Simulation summary

We ran r2SCAN on monoclinic F8 Pd2 Ru1 (space group No. 12) and found that its total magnetic moment per atom is 0.00 μB per atom.
We ran r2SCAN+rVV10 on Cs2HfNiAs2 (space group P-4m2) and found that its formation energy from the elements is -0.67 eV per atom.
When monoclinic Ca1 Fe1 La1 O6 Ta1 (space group No. 7) is calculated with r2SCAN, the thermal-conductivity-weighted median phonon mean free path at room temperature from r2SCAN BTE calculations is 30.5 nm and the r2SCAN BTE 4ph share of heat-carrying phonon scattering at room temperature is 5.0 %.
When hexagonal N1 Sn1 (space group No. 189) is calculated with HSE06 (remark: without LO-TO splitting), the ω_max(Γ) is 427 cm⁻¹.
We ran r2SCAN on the 237Np nuclear gamma resonance (NGR) spectrum of triclinic K1 Np1 O8 S2 (space group No. 2) and found that its Np isomer shift relative to NpAl₂ is 38 mm/s.
We ran r2SCAN on tetragonal Fe1 In1 Nb2 (space group No. 123) and found that its volume dependence of the magnetic moment, ∂ln m/∂ln V is 1.49 and its bulk modulus (K) is 147 GPa.
We ran r2SCAN on tetragonal Cu1 P3 Pd4 Y2 (space group No. 115) and found that its formation energy from the elements is -0.91 eV per atom.
We ran PBEsol, at the ground state's structure on rhombohedral Gd1 K1 O2 (space group No. 166) and found that its estimated EC − E_5d(Ce³⁺) is 0.38 eV.
When Rb2AcNpO6 (space group Fm-3m) is calculated with r2SCAN, the cell volume per atom is 18.1 A^3/atom.
We ran r2SCAN on the (100) surface of Ta7Sb (space group F4132) and found that its work function Φ is 4.07 eV.
We ran r2SCAN on a (101̄0)-oriented surface of hexagonal Ag1 Cu1 O4 Y2 (space group No. 187) (CuO₂ termination above 2 Y, from the bulk band edges) and found that its CBM depth below vacuum is 2.62 eV.
We ran r2SCAN on YSc2In2N5 (space group Cm) (+4.5% biaxial strain in the (001) plane) and found that its cell volume per atom is 13.3 A^3/atom.
We ran r2SCAN+rVV10 on a Ru₄Si₃ (001) (Pnma)/Ba₂SnO₄ (001) (I4/mmm) junction (remark: this method failed a lab check: work of separation) and found that its work of separation W_sep is 1.30 J/m².
We ran r2SCAN+rVV10 on K3Na3MgCl8 (space group R-3m) and found that its electron density-of-states effective mass is 0.46 m₀, its effective density of states at the conduction band edge at room temperature is 7.7e+18 cm^-3, its energy offset of the second conduction band from the first is 1.42 eV, its effective hole mass is 5.6 m₀, its DOS effective mass m*_DOS (holes) is 9.3 m₀ and its effective DOS Nv (T = 300 K) is 7.2e+20 cm^-3.
We ran r2SCAN with HSE06 band edges on interstitial F in SrSc2F8 (space group C2/m) and found that its no-phonon line energy for electron trapping by the defect in charge state 0 is 5.93 eV, its structural relaxation energy after a defect of charge 0 captures an electron is 2.17 eV, its emission peak energy for radiative electron capture in charge state 0 is 3.76 eV and its FWHM at room temperature of the luminescence from electron capture by a centre of charge 0 is 0.89 eV.
When Lu11Y5O24 (space group C2) is calculated with r2SCAN, the stiffness matrix element C46 is -0.1 GPa.